Simulation summary

YMnAl3 [Pnma] by r²SCAN → Y 4d partial density of states at the Fermi level per eV per Y atom 0.59, Mn 3d partial density of states at the Fermi level per eV per Mn atom 0.76, Al 3p partial density of states at the Fermi level per eV per Al atom 0.21
Sr2MgGa2 [C2/m] by r²SCAN → Sr 4d partial density of states at the Fermi level per eV per Sr atom 0.65, Ga 4s partial density of states at the Fermi level per eV per Ga atom 0.028, Ga 4p partial density of states at the Fermi level per eV per Ga atom 0.99
ScPdSi2 [Cmcm] by r²SCAN → Sc 3d partial density of states at the Fermi level per eV per Sc atom 0.63, Pd 4d partial density of states at the Fermi level per eV per Pd atom 0.13, Si 3p partial density of states at the Fermi level per eV per Si atom 0.17
tetragonal Al1 Pt6 Rh1 [P4/mmm, no. 123] by r²SCAN → Rh 4d partial density of states at the Fermi level per eV per Rh atom 2.05, Pt 5d partial density of states at the Fermi level per eV per Pt atom 0.99, Al 3p partial density of states at the Fermi level per eV per Al atom 0.14
AgGaAl5 [P4/mmm] by r²SCAN → Ag 4d partial density of states at the Fermi level per eV per Ag atom 0.069, Ga 4s partial density of states at the Fermi level per eV per Ga atom 0.13, Ga 4p partial density of states at the Fermi level per eV per Ga atom 0.25, Al 3p partial density of states at the Fermi level per eV per Al atom 0.32
orthorhombic Ag1 Ca2 Mg1 [Amm2, no. 38] by r²SCAN → Ca 3d partial density of states at the Fermi level per eV per Ca atom 0.67, Ag 4d partial density of states at the Fermi level per eV per Ag atom 0.025
tetragonal Ga1 Hf1 Sc1 Zn1 [P4mm, no. 99] by r²SCAN → Sc 3d partial density of states at the Fermi level per eV per Sc atom 0.51, Hf 5d partial density of states at the Fermi level per eV per Hf atom 0.28, Zn 3d partial density of states at the Fermi level per eV per Zn atom 0.007, Ga 4s partial density of states at the Fermi level per eV per Ga atom 0.023, Ga 4p partial density of states at the Fermi level per eV per Ga atom 0.062
cubic Co4 V1 Zr1 [F-43m, no. 216] by r²SCAN → Zr 4d partial density of states at the Fermi level per eV per Zr atom 0.29, V 3d partial density of states at the Fermi level per eV per V atom 0.51, Co 3d partial density of states at the Fermi level per eV per Co atom 1.03